DFT results

## hexagonal Zn3Cu2Zr (space group P63/mmc)
r²SCAN results
ħω_p (intraband, unscreened): 4.40 eV
lowest bare plasma energy over all polarisations: 3.55 eV
lowest plasmon excitation energy: 13.90 eV
localized surface plasmon resonance quality factor −ε1/ε2 at 633 nm: 0.42
solar absorptance αs (opaque): 39 %
T_vis of a 10 nm film: 30 %

## orthorhombic NiCo (space group Pmma)
r²SCAN results
ħω_p (intraband, unscreened): 6.94 eV
lowest bare plasma energy over all polarisations: 6.60 eV
localized surface plasmon resonance quality factor −ε1/ε2 at 633 nm: 0.55
solar absorptance αs (opaque): 29 %
T_vis of a 10 nm film: 15 %
spectral extent of optical hyperbolicity: 0.00 eV

## Ba2Ga4Al (space group P21/m)
r²SCAN results
ħω_p (intraband, unscreened): 2.63 eV
lowest bare plasma energy over all polarisations: 1.94 eV
lowest plasmon excitation energy: 11.31 eV
solar absorptance αs (opaque): 41 %
T_vis of a 10 nm film: 16 %
spectral extent of optical hyperbolicity: 0.00 eV

## tetragonal Nb2Ta5 (space group I4/mmm)
r²SCAN results
ħω_p (intraband, unscreened): 7.97 eV
lowest bare plasma energy over all polarisations: 7.36 eV
lowest plasmon excitation energy: 22.39 eV
localized surface plasmon resonance quality factor −ε1/ε2 at 633 nm: 0.42
solar absorptance αs (opaque): 31 %
T_vis of a 10 nm film: 38 %

## orthorhombic Sn2PdRh3 (space group Pmc21)
r²SCAN results
ħω_p (intraband, unscreened): 2.88 eV
lowest bare plasma energy over all polarisations: 2.46 eV
lowest plasmon excitation energy: 19.33 eV
localized surface plasmon resonance quality factor −ε1/ε2 at 633 nm: 0.20
solar absorptance αs (opaque): 40 %
T_vis of a 10 nm film: 26 %

## ScNi2B2 (space group I4/mmm)
r²SCAN results
ħω_p (intraband, unscreened): 4.42 eV
lowest bare plasma energy over all polarisations: 3.93 eV
lowest plasmon excitation energy: 8.38 eV
localized surface plasmon resonance quality factor −ε1/ε2 at 633 nm: 0.59
solar absorptance αs (opaque): 35 %
T_vis of a 10 nm film: 29 %

## hexagonal GaNb4C3 (space group P63/mmc)
r²SCAN results
ħω_p (intraband, unscreened): 3.48 eV
lowest bare plasma energy over all polarisations: 2.69 eV
solar absorptance αs (opaque): 44 %
T_vis of a 10 nm film: 14 %
average interband ε₂ between 800 and 2500 nm: 21

## tetragonal Ag2LaAs2 (space group I4/mmm)
r²SCAN results
ħω_p (intraband, unscreened): 4.38 eV
lowest bare plasma energy over all polarisations: 3.12 eV
lowest plasmon excitation energy: 11.96 eV
solar absorptance αs (opaque): 50 %
spectral extent of optical hyperbolicity: 0.00 eV

## hexagonal Au3Mg5 (space group P63/mcm)
r²SCAN results
ħω_p (intraband, unscreened): 5.39 eV
lowest bare plasma energy over all polarisations: 5.02 eV
lowest plasmon excitation energy: 9.07 eV
localized surface plasmon resonance quality factor −ε1/ε2 at 633 nm: 1.7
solar absorptance αs (opaque): 18 %
T_vis of a 10 nm film: 27 %

## orthorhombic Ni3Y2P (space group Fmmm)
r²SCAN results
ħω_p (intraband, unscreened): 2.36 eV
lowest bare plasma energy over all polarisations: 2.14 eV
lowest plasmon excitation energy: 14.79 eV
localized surface plasmon resonance quality factor −ε1/ε2 at 633 nm: 0.44
solar absorptance αs (opaque): 37 %
T_vis of a 10 nm film: 26 %

## monoclinic Ga2Au8Y (space group C2/m)
r²SCAN results
ħω_p (intraband, unscreened): 4.98 eV
lowest bare plasma energy over all polarisations: 3.72 eV
lowest plasmon excitation energy: 11.36 eV
localized surface plasmon resonance quality factor −ε1/ε2 at 633 nm: 0.60
solar absorptance αs (opaque): 32 %
T_vis of a 10 nm film: 22 %

## monoclinic AuCa2 (space group C2/m)
r²SCAN results
ħω_p (intraband, unscreened): 3.87 eV
lowest bare plasma energy over all polarisations: 3.43 eV
lowest plasmon excitation energy: 2.93 eV
width of the transparency window above the plasmon: 0.00 eV
localized surface plasmon resonance quality factor −ε1/ε2 at 633 nm: 1.4
solar absorptance αs (opaque): 29 %

## tetragonal Pt2ScSr (space group P4/mmm)
r²SCAN results
ħω_p (intraband, unscreened): 5.57 eV
lowest bare plasma energy over all polarisations: 5.29 eV
lowest plasmon excitation energy: 10.95 eV
localized surface plasmon resonance quality factor −ε1/ε2 at 633 nm: 0.49
solar absorptance αs (opaque): 40 %
T_vis of a 10 nm film: 38 %

## Pd2PtSe4 (space group Imma)
r²SCAN results
ħω_p (intraband, unscreened): 2.22 eV
lowest bare plasma energy over all polarisations: 2.10 eV
lowest plasmon excitation energy: 19.28 eV
localized surface plasmon resonance quality factor −ε1/ε2 at 633 nm: 0.07
solar absorptance αs (opaque): 46 %
T_vis of a 10 nm film: 26 %

## hexagonal Ga6La2Ca (space group P6/mmm)
r²SCAN results
ħω_p (intraband, unscreened): 3.13 eV
lowest plasmon excitation energy: 13.09 eV
solar absorptance αs (opaque): 50 %
T_vis of a 10 nm film: 33 %
spectral extent of optical hyperbolicity: 0.00 eV
average interband ε₂ between 800 and 2500 nm: 23

## MgZr2Pt2 (space group P4/mbm)
r²SCAN results
ħω_p (intraband, unscreened): 3.80 eV
lowest bare plasma energy over all polarisations: 3.19 eV
lowest plasmon excitation energy: 10.33 eV
localized surface plasmon resonance quality factor −ε1/ε2 at 633 nm: 0.06
solar absorptance αs (opaque): 41 %
T_vis of a 10 nm film: 26 %

## monoclinic In2Zn2Sr3 (space group C2/m)
r²SCAN results
ħω_p (intraband, unscreened): 3.28 eV
lowest bare plasma energy over all polarisations: 2.06 eV
lowest plasmon excitation energy: 10.09 eV
localized surface plasmon resonance quality factor −ε1/ε2 at 633 nm: 0.84
solar absorptance αs (opaque): 38 %
T_vis of a 10 nm film: 43 %

## hexagonal TiYB4 (space group P6/mmm)
r²SCAN results
ħω_p (intraband, unscreened): 5.37 eV
lowest bare plasma energy over all polarisations: 4.71 eV
lowest plasmon excitation energy: 19.78 eV
solar absorptance αs (opaque): 50 %
T_vis of a 10 nm film: 28 %
spectral extent of optical hyperbolicity: 0.00 eV

## cubic ZnNi4Hf (space group F-43m)
r²SCAN results
ħω_p (intraband, unscreened): 3.55 eV
lowest plasmon excitation energy: 14.30 eV
localized surface plasmon resonance quality factor −ε1/ε2 at 633 nm: 0.44
solar absorptance αs (opaque): 37 %
T_vis of a 10 nm film: 29 %
average interband ε₂ between 800 and 2500 nm: 58

## TaRhIrPt (space group Pmmm)
r²SCAN results
ħω_p (intraband, unscreened): 4.76 eV
lowest bare plasma energy over all polarisations: 4.54 eV
solar absorptance αs (opaque): 42 %
T_vis of a 10 nm film: 10 %
spectral extent of optical hyperbolicity: 0.00 eV
average interband ε₂ between 800 and 2500 nm: 28

## orthorhombic Cr2ThB6 (space group Immm)
r²SCAN results
ħω_p (intraband, unscreened): 3.45 eV
lowest bare plasma energy over all polarisations: 3.04 eV
lowest plasmon excitation energy: 10.47 eV
localized surface plasmon resonance quality factor −ε1/ε2 at 633 nm: 0.13
solar absorptance αs (opaque): 41 %
T_vis of a 10 nm film: 26 %

## hexagonal Co3Zr7 (space group P63mc)
r²SCAN results
ħω_p (intraband, unscreened): 1.69 eV
lowest plasmon excitation energy: 16.73 eV
localized surface plasmon resonance quality factor −ε1/ε2 at 633 nm: 0.08
solar absorptance αs (opaque): 37 %
T_vis of a 10 nm film: 18 %
spectral extent of optical hyperbolicity: 0.00 eV

## hexagonal Cu6RhLi (space group P-6m2)
r²SCAN results
ħω_p (intraband, unscreened): 4.40 eV
lowest bare plasma energy over all polarisations: 4.30 eV
localized surface plasmon resonance quality factor −ε1/ε2 at 633 nm: 0.32
solar absorptance αs (opaque): 34 %
T_vis of a 10 nm film: 22 %
spectral extent of optical hyperbolicity: 0.00 eV

## tetragonal Rh3MgSc2 (space group P4/mmm)
r²SCAN results
ħω_p (intraband, unscreened): 4.97 eV
lowest bare plasma energy over all polarisations: 4.69 eV
lowest plasmon excitation energy: 9.63 eV
localized surface plasmon resonance quality factor −ε1/ε2 at 633 nm: 0.52
solar absorptance αs (opaque): 40 %
T_vis of a 10 nm film: 38 %

## cubic Al2CuPt (space group Fm-3m)
r²SCAN results
ħω_p (intraband, unscreened): 7.48 eV
lowest plasmon excitation energy: 19.44 eV
solar absorptance αs (opaque): 34 %
T_vis of a 10 nm film: 25 %
average interband ε₂ between 800 and 2500 nm: 11

## tetragonal Pt3Pd (space group I4/mmm)
r²SCAN results
ħω_p (intraband, unscreened): 6.94 eV
lowest bare plasma energy over all polarisations: 6.44 eV
localized surface plasmon resonance quality factor −ε1/ε2 at 633 nm: 1.0
solar absorptance αs (opaque): 21 %
T_vis of a 10 nm film: 18 %
spectral extent of optical hyperbolicity: 0.00 eV

## CaRhAg (space group Imma)
r²SCAN results
ħω_p (intraband, unscreened): 3.80 eV
lowest bare plasma energy over all polarisations: 3.11 eV
lowest plasmon excitation energy: 8.35 eV
localized surface plasmon resonance quality factor −ε1/ε2 at 633 nm: 0.18
solar absorptance αs (opaque): 39 %
T_vis of a 10 nm film: 26 %

## orthorhombic ZnIrY2 (space group Amm2)
r²SCAN results
ħω_p (intraband, unscreened): 3.38 eV
lowest bare plasma energy over all polarisations: 2.88 eV
lowest plasmon excitation energy: 5.86 eV
localized surface plasmon resonance quality factor −ε1/ε2 at 633 nm: 0.22
solar absorptance αs (opaque): 39 %
T_vis of a 10 nm film: 28 %

## orthorhombic RhNbAs2 (space group Pnma)
r²SCAN results
ħω_p (intraband, unscreened): 3.13 eV
lowest bare plasma energy over all polarisations: 2.55 eV
lowest plasmon excitation energy: 21.03 eV
solar absorptance αs (opaque): 48 %
T_vis of a 10 nm film: 23 %
spectral extent of optical hyperbolicity: 0.00 eV

## PuS2 (space group P4/nmm)
r²SCAN results
ħω_p (intraband, unscreened): 3.80 eV
lowest bare plasma energy over all polarisations: 0.11 eV
lowest plasmon excitation energy: 18.09 eV
localized surface plasmon resonance quality factor −ε1/ε2 at 633 nm: 0.25
solar absorptance αs (opaque): 56 %

## tetragonal PdCa2Si2 (space group P4/mbm)
r²SCAN results
ħω_p (intraband, unscreened): 2.69 eV
lowest bare plasma energy over all polarisations: 1.75 eV
lowest plasmon excitation energy: 14.26 eV
solar absorptance αs (opaque): 51 %
T_vis of a 10 nm film: 28 %
spectral extent of optical hyperbolicity: 0.00 eV

## hexagonal GaIrMg2 (space group P63/mmc)
r²SCAN results
ħω_p (intraband, unscreened): 5.29 eV
lowest bare plasma energy over all polarisations: 4.14 eV
lowest plasmon excitation energy: 3.91 eV
width of the transparency window above the plasmon: 0.00 eV
solar absorptance αs (opaque): 40 %
T_vis of a 10 nm film: 30 %